Calculated properties

crystal; symmetry; case; experimental value; method; remark; result
Mg3Rh3Sb; R-3m; -; -; r2SCAN; metallic, and in good metals electrons carry most of the heat; "bulk over shear modulus 2.14; longitudinal sound speed 5.26 km/s; transverse sound speed 2.82 km/s; mean sound speed 3.15 km/s; Debye temperature 365 K; minimum lattice thermal conductivity 0.92 W/(m K)"
Cr3GeTe3; P63/m; -; -; r2SCAN; -; "largest atomic moment 3.13 μB; magnetisation 0.00 T; size of the spin polarisation at Fermi level 0.00 %; lead of parallel spins over the best other order -44 meV per magnetic atom"
cubic CdSe(110)/SrMg2Bi2(0001) interface; -; -; -; r2SCAN+rVV10 with HSE06 band edges; -; "valence offset (film less substrate) -1.37 eV; conduction offset (film less substrate) -0.55 eV"
HfMnIr2; Fm-3m; -; -; HSE03; -; computed band gap 0.00 eV
Rh1 Ta2 Zr2; I4/mmm, No. 139; -; -; r2SCAN; -; volume 18.7 Å³ per atom
Hf2Zr3N4; C2/m; -; -; r2SCAN; -; volume 13.2 Å³ per atom
Ba2ScSnO6; Fm-3m; -; -; HSE06; -; computed gap of one spin 6.55 eV
BaIr2B2; I4/mmm; -; -; r2SCAN; -; "unscreened plasma energy of free electrons 3.24 eV; least unscreened plasma energy over polarisations 2.60 eV; lowest plasmon 12.37 eV; sunlight absorbed by an opaque piece 61 %; daylight through a 10 nm film 40 %; width of hyperbolic range 0.00 eV"
Y8CAs3S3; R-3m; -; -; r2SCAN; -; "band centre from the Fermi level (filled shells, As 4p) -3.10 eV; electrons per atom (filled shells, S 3p) 4.7; band centre from the Fermi level (filled shells, S 3p) -5.18 eV"
La3Ga4Cl; I4/mcm; Se substituting for Cl, 1 in 4; -; r2SCAN+rVV10; -; density of states within about 0.4 eV of the Fermi level 0.329 states/eV per atom
Se8 Ta3 V1; R-3m, No. 166; -; -; r2SCAN+rVV10; -; "electrons per atom (filled shells, Ta 5d) 3.8; electrons per atom (filled shells, V 3d) 3.8; band centre from the Fermi level (filled shells, V 3d) -1.78 eV; electrons per atom (filled shells, Se 4p) 4.4; band centre from the Fermi level (filled shells, Se 4p) -3.46 eV"
Nd1 P1 S4; I4_1/acd, No. 142; -; -; r2SCAN; -; "electrons per atom (filled shells, Nd 5d) 1.7; electrons per atom (filled shells, P 3p) 2.8; electrons per atom (filled shells, S 3p) 4.6; band centre from the valence band top (filled shells, S 3p) -2.11 eV"
BaZnSi; P63/mmc; -; -; r2SCAN; -; "resistivity at 300 K of a square wire 8 nm wide in r2SCAN, with any correction for spin-orbit coupling 87.0 μΩ cm; Drude lifetime of the electrons at 300 K in r2SCAN, with any correction for spin-orbit coupling 18.5 fs; phonon-limited resistivity at 77 K by Ziman's formula in r2SCAN, with any correction for spin-orbit coupling 9.40 μΩ cm; plasma energy in r2SCAN, with any correction for spin-orbit coupling 2.10 eV; rise of the phonon-limited resistivity with temperature at 300 K in r2SCAN, with any correction for spin-orbit coupling 0.365 % per K; ratio of the highest to the lowest resistivity by direction 2.93"
Cu2 Mg1 S4 Si1; Pmn2_1, No. 31; -; -; r2SCAN+rVV10 with the gap of HSE06, with independent particles; -; "highest principal long-wave refractive index 2.42; energy of the single oscillator that stands for its dispersion 6.5 eV"
Ni2ZrS4; P4122; -; -; r2SCAN+rVV10; -; "largest atomic moment 1.13 μB; magnetisation 0.00 T; size of the spin polarisation at Fermi level 100 %"
F12 Mg3 Na1 Rb4; Im-3m, No. 229; -; -; r2SCAN; -; "Curie temperature 36 K; mean field temperature 50 K; Curie Weiss temperature 46 K; magnon bandwidth 529 meV"
Cu3FeRh4O9; P-6m2; start: r²SCAN+U; -; DFT (r2SCAN+U); -; band gap of the r2SCAN+U run from which G0W0 starts 0.82 eV
Ce2 Cs2 Pu1 Se6; C2/m, No. 12; -; -; r2SCAN+rVV10; -; "mean Bader charge (Cs) 0.80 e; mean Bader charge (Ce) 1.86 e; mean Bader charge (Pu) 1.77 e; mean Bader charge (Se) -1.18 e"
Ag1 S1 Se1 Tl1; I2_12_12_1, No. 24; -; -; r2SCAN+rVV10; -; states at Fermi level with spin-orbit coupling 0.006 per eV per atom
Fe13Ge3; Pm-3m; -; -; PBEsol+DMFT; -; "largest lasting moment of a d shell in the paramagnet 2.422 μB; largest instantaneous moment of a d shell 2.653 μB"
KNa2ZnF5; Immm; -; -; r2SCAN; -; distance to the next valence band 0.20 eV
zinc blende ZnSe; -; -; electronic permittivity 5.9 (cubic), refractive index 2.4 (at 2500 nm); LDA; doubtful; "mean electronic relative permittivity 7.575; long-wavelength refractive index (mean over directions) 2.752"
K2 N4 O12 Pd1; P2_1/c, No. 14; -; -; r2SCAN; -; "nearest neighbours (N–O) 1.22 Å; nearest neighbours (Pd–O) 2.01 Å; nearest neighbours (K–O) 2.73 Å"
Ir1 Sb1 Se1; Pca2_1, No. 29; p-type carriers; -; r2SCAN + SOC; The undoped crystal's own electrons and holes change the coefficient by 10 μV/K or more up to 10¹⁸ per cm³ at 900 K, and the second set's often at heavier doping and lower temperature too. Those values hang on the gap, and on giving electrons and holes the same relaxation time. r2SCAN usually makes a gap too narrow. HSE06 gives these bands a gap of 1.55 eV; "highest power factor over relaxation time (300 K) 27 ×10¹⁰ W/(m K² s); highest power factor over relaxation time (600 K) 45 ×10¹⁰ W/(m K² s); highest power factor over relaxation time (900 K) 54 ×10¹⁰ W/(m K² s)"
Ca4 Mg3; R-3, No. 148; -; -; r2SCAN; -; "field gradient Vzz (Mg) -0.44 ×10²¹ V/m²; field gradient's asymmetry (Mg) 0.59; quadrupole coupling size (Mg) 2.11 MHz; highest NQR line (Mg) 0.597 MHz"
Ca2 O4 Sn1; Pbam, No. 55; temperature: 300; -; Boltzmann equation in r2SCAN+rVV10; -; "mean lattice thermal conductivity at 300 K by the Boltzmann equation in r2SCAN 12.57 W/(m K); lattice thermal conductivity in r2SCAN with dispersion forces at 300 K in the worst direction 9.52 W/(m K); ratio of the lattice thermal conductivity in r2SCAN with dispersion forces at 300 K in the best direction to that in the worst 1.9; mean width of the phonons, as a share of their frequency, in r2SCAN with dispersion forces at 300 K 1.3 %; share of the lattice thermal conductivity that is tunnelling between modes at 300 K by the Boltzmann equation in r2SCAN 2.86 %"
Ag1 Pd2 Zn1; Fm-3m, No. 225; on the lattice of MgPd2Zn; -; r2SCAN; -; computed band gap 0.00 eV
Ge4 U5; P6_3/mcm, No. 193; -; -; r2SCAN; -; energy of formation -0.38 eV per atom
As4 Ti3 Zr1; P3m1, No. 156; -; -; r2SCAN; metallic, and in good metals electrons carry most of the heat; "bulk over shear modulus 1.65; longitudinal sound speed 6.10 km/s; transverse sound speed 3.53 km/s; mean sound speed 3.92 km/s; Debye temperature 445 K; minimum lattice thermal conductivity 1.1 W/(m K)"
As1 Pd1 Rb1; C2/m, No. 12; -; -; HSE06; -; computed band gap 0.00 eV
In1 Ir1 La3; P2_1/m, No. 11; -; -; r2SCAN; -; states at the Fermi level 0.81 per eV per atom
Mo1 O12 Pr6; R-3, No. 148; -; -; r2SCAN; -; mean electron mass 10.00 electron masses